First-principles data

Zr2Ge2TeO (space group P4mm) | DFT-PBE | unit cell volume 113.6 Å³ | number of formula units Z 1
hexagonal Co4ZnGaN2 (space group P-6m2, #187) | DFT-HSE06 | cell volume (Z = 1) 80.05 Å³
trigonal ScInGa2O6 (space group P-3m1, #164) | DFT-PBE | unit cell volume (10 atoms) 117.0 Å³
tetragonal ZrMoSn (space group I4/mmm, #139) | DFT-r2SCAN | unit cell volume 245.0 Å³ | number of atoms in the cell 12
rhombohedral La2YB6 (space group R-3m, #166) | PET-OMat-S (machine-learned potential) | volume of the unit cell (hexagonal axes) 357.4 Å³ | number of formula units Z 3
CdZn3O4 (space group R3m) | DFT-PBE | conventional cell volume (hexagonal axes, 24 atoms) 322.8 Å³
triclinic CuZn10Ga3Al4TaV5N24 (space group P1, #1) | DFT-r2SCAN | conventional cell volume (48 atoms) 546.2 Å³
trigonal GeSi2P4 (space group P-3m1, #164) | r2SCAN+rVV10 | cell volume V 136.8 Å³ | number of atoms in the cell 7
monoclinic BeCd3SeTe3 (space group Cm, #8) | DFT-PBEsol | cell volume V (Z = 2) 468.1 Å³
monoclinic InScO3 (space group C2/m, #12) | PET-OMAD-S (machine-learned potential) | conventional cell volume 251.3 Å³ | number of atoms in the cell 20
diamond cubic silicon | DFT (LDA) | conventional cell volume (8 atoms) 156.5 Å³ | volume per atom 19.57 Å³
Nb2Ni3Si (space group P63/mmc) | DFT-PBEsol | volume of the unit cell 152.2 Å³ | number of formula units Z 2
tetragonal KLiO (space group P4/nmm, #129) | optB86b-vdW | conventional cell volume 77.88 Å³ | number of atoms in the cell 6 | volume per atom 12.98 Å³
rhombohedral CaMgTe2 (space group R-3m, #166) | r2SCANh | volume of the conventional unit cell (hexagonal axes) 351.0 Å³ | number of formula units Z 3 | volume per atom 29.25 Å³
hexagonal thallous sulfide (space group P6_3/mmc, #194) | DFT-r2SCAN | unit-cell volume 190.4 Å³ | number of atoms in the cell 6 | volume per atom 31.74 Å³
trigonal Cd3Hg2ZnTe6 (space group P3m1, #156) | DFT-PBE | unit cell volume 420.8 Å³ | number of formula units Z 1
orthorhombic In3GaAs3Bi (space group Amm2, #38) | PW91 | conventional cell volume 486.0 Å³ | number of atoms in the cell 16
rhombohedral Hg2AlBiO6 (space group R3, #146) | DFT-HSE06 | unit cell volume (hexagonal axes) 388.6 Å³ | number of atoms in the cell 30
monoclinic NiVO4 (space group C2/m, #12) | DFT-HSE06 | unit cell volume 266.2 Å³ | number of formula units Z 4
rhombohedral HfSnPtSe6 (space group R3, #146) | HSE06+D3(BJ) | unit cell volume (hexagonal axes, 27 atoms) 626.4 Å³
orthorhombic KSrPS4 (space group Pnma, #62) | r2SCAN+rVV10 | cell volume V (Z = 4) 723.0 Å³
tetragonal ordered CdS0.25Se0.5Te0.25 (space group P4/mmm, #123) | SG4 | unit-cell volume 182.9 Å³ | number of atoms in the cell 8
KGaOS (space group Cmcm) | r2SCAN+rVV10 | conventional cell volume (16 atoms) 300.5 Å³
cubic Si8Ge7C (space group F-43m, #216) | DFT-PBEsol | volume of the unit cell 1267 Å³ | number of formula units Z 4 | volume per atom 19.80 Å³